isotropic Eliashberg theory in r²SCAN gives Ti4SiN3 (P-3m1) a Tc (iso. Eliashberg, r2SCAN) of 4.2 K.
isotropic Eliashberg theory in r²SCAN gives CaIrGa₄ (Pmma) a Tc (iso. Eliashberg, r2SCAN) of 0.1 K.